First-principles data

Formula; Space group; Method; Result
Ba3FeNb2O9; #12; HSE06; "clamped-ion dielectric permittivity ε(∞) 4.68; refractive index (RI) 2.16; refractive index anisotropy (Δn) 0.037; R (below Eg) 0.135; electronic part of the polarisability (αel) 27.3 Å³ per formula unit"
NiV2O6; #15; r2SCAN+U and HSE06; "clamped-ion dielectric permittivity ε(∞) 4.09; ionic dielectric constant ε_ion 4.43; refractive index (RI) 2.02; refractive index anisotropy (Δn) 0.090; R (below Eg) 0.114; electronic part of the polarisability (αel) 14.3 Å³ per formula unit"
CaMg14ZnO16; #123; HSE06; "clamped-ion dielectric permittivity ε(∞) 3.11; refractive index (RI) 1.76; refractive index anisotropy (Δn) 0.009; R (below Eg) 0.076; electronic part of the polarisability (αel) 30.4 Å³ per formula unit"
LuCuS2; #62; HSE06; "clamped-ion dielectric permittivity ε(∞) 6.39; refractive index (RI) 2.53; refractive index anisotropy (Δn) 0.126; R (below Eg) 0.188; electronic part of the polarisability (αel) 12.1 Å³ per formula unit"
LaGaO3; #140; HSE06; "clamped-ion dielectric permittivity ε(∞) 4.40; refractive index (RI) 2.10; refractive index anisotropy (Δn) 0.057; R (below Eg) 0.126; electronic part of the polarisability (αel) 7.45 Å³ per formula unit"
BaCa(O2)2; #2; HSE06; "clamped-ion dielectric permittivity ε(∞) 3.10; refractive index (RI) 1.76; refractive index anisotropy (Δn) 0.109; R (below Eg) 0.076; electronic part of the polarisability (αel) 8.91 Å³ per formula unit"
huntite-type YGa3(BO3)4; -; HSE06; "clamped-ion dielectric permittivity ε(∞) 3.22; refractive index (RI) 1.79; refractive index anisotropy (Δn) 0.080; R (below Eg) 0.081; electronic part of the polarisability (αel) 19.4 Å³ per formula unit"
Zr3Pd4Bi4; #121; r²SCAN; "clamped-ion dielectric permittivity ε(∞) 20.7; ionic dielectric constant ε_ion 3.13; refractive index (RI) 4.55; refractive index anisotropy (Δn) 0.080; R (below Eg) 0.409; electronic part of the polarisability (αel) 55.4 Å³ per formula unit"
defect chalcopyrite CdAl2Te4; I-4; r2SCAN and r2SCAN+rVV10; "clamped-ion dielectric permittivity ε(∞) 7.16; ionic dielectric constant ε_ion 2.44; refractive index (RI) 2.68; refractive index anisotropy (Δn) 0.007; R (below Eg) 0.208; electronic part of the polarisability (αel) 36.3 Å³ per formula unit"
LaCuOTe; P4/nmm; HSE06; "clamped-ion dielectric permittivity ε(∞) 7.23; refractive index (RI) 2.69; refractive index anisotropy (Δn) 0.188; R (below Eg) 0.210; electronic part of the polarisability (αel) 13.2 Å³ per formula unit"
NdGeTaO6; #149; r2SCANh; "clamped-ion dielectric permittivity ε(∞) 3.87; frequency of the lowest Γ-point optical mode 95 cm⁻¹; highest zone-centre vibrational frequency including the LO shift 778 cm⁻¹"
In4GeS4; #205; r²SCAN; "clamped-ion dielectric permittivity ε(∞) 7.39; ionic dielectric constant ε_ion 4.26; refractive index (RI) 2.72; refractive index anisotropy (Δn) 0.000; R (below Eg) 0.214; electronic part of the polarisability (αel) 37.8 Å³ per formula unit"
Ti3O3N2; Cmcm; r²SCAN; "clamped-ion dielectric permittivity ε(∞) 7.73; ionic dielectric constant ε_ion 31.9; refractive index (RI) 2.78; refractive index anisotropy (Δn) 0.449; R (below Eg) 0.222; electronic part of the polarisability (αel) 15.1 Å³ per formula unit"
MgVO3; Cmcm; r2SCAN+U and HSE06; "clamped-ion dielectric permittivity ε(∞) 2.99; ionic dielectric constant ε_ion 2.96; refractive index (RI) 1.73; refractive index anisotropy (Δn) 0.147; R (below Eg) 0.071; electronic part of the polarisability (αel) 6.61 Å³ per formula unit"
Ba4Nb2O9; #176; r²SCAN; "clamped-ion dielectric permittivity ε(∞) 3.75; ionic dielectric constant ε_ion 14.2; refractive index (RI) 1.94; refractive index anisotropy (Δn) 0.111; R (below Eg) 0.102; electronic part of the polarisability (αel) 30.4 Å³ per formula unit"
weberite-type Sm3TaO7; #63; HSE06; "clamped-ion dielectric permittivity ε(∞) 4.11; refractive index (RI) 2.03; refractive index anisotropy (Δn) 0.036; R (below Eg) 0.115; electronic part of the polarisability (αel) 18.7 Å³ per formula unit"
Mg3V2O8; Cmce; r²SCAN; "clamped-ion dielectric permittivity ε(∞) 3.56; ionic dielectric constant ε_ion 5.40; refractive index (RI) 1.89; refractive index anisotropy (Δn) 0.027; R (below Eg) 0.094; electronic part of the polarisability (αel) 15.7 Å³ per formula unit"
CsBeAsO4; #33; HSE06; "clamped-ion dielectric permittivity ε(∞) 2.69; refractive index (RI) 1.64; refractive index anisotropy (Δn) 0.009; R (below Eg) 0.059; electronic part of the polarisability (αel) 9.26 Å³ per formula unit"
MgZr4O9; #12; HSE06; "clamped-ion dielectric permittivity ε(∞) 4.19; refractive index (RI) 2.05; refractive index anisotropy (Δn) 0.118; R (below Eg) 0.118; electronic part of the polarisability (αel) 20.3 Å³ per formula unit"
Cu5O2(PO4)2; P-1; r2SCAN and HSE06; "clamped-ion dielectric permittivity ε(∞) 3.49; ionic dielectric constant ε_ion 4.23; refractive index (RI) 1.87; refractive index anisotropy (Δn) 0.188; R (below Eg) 0.092; electronic part of the polarisability (αel) 21.0 Å³ per formula unit"
K3AuSe2; #167; r2SCAN and r2SCAN+rVV10; "clamped-ion dielectric permittivity ε(∞) 3.59; ionic dielectric constant ε_ion 2.61; refractive index (RI) 1.89; refractive index anisotropy (Δn) 0.385; R (below Eg) 0.096; electronic part of the polarisability (αel) 22.5 Å³ per formula unit"
Lu2(CN2)3; #167; r²SCAN; "clamped-ion dielectric permittivity ε(∞) 3.63; ionic dielectric constant ε_ion 4.75; refractive index (RI) 1.91; refractive index anisotropy (Δn) 0.556; R (below Eg) 0.097; electronic part of the polarisability (αel) 18.6 Å³ per formula unit"
MgRhF6; #148; PBEsol+U; "clamped-ion dielectric permittivity ε(∞) 2.91; ionic dielectric constant ε_ion 2.64; refractive index (RI) 1.71; refractive index anisotropy (Δn) 0.048; R (below Eg) 0.068; electronic part of the polarisability (αel) 9.28 Å³ per formula unit"
Ba2YInTe5; Cmc21; r2SCAN and r2SCAN+rVV10; "clamped-ion dielectric permittivity ε(∞) 7.56; ionic dielectric constant ε_ion 6.51; refractive index (RI) 2.75; refractive index anisotropy (Δn) 0.167; R (below Eg) 0.218; electronic part of the polarisability (αel) 53.4 Å³ per formula unit"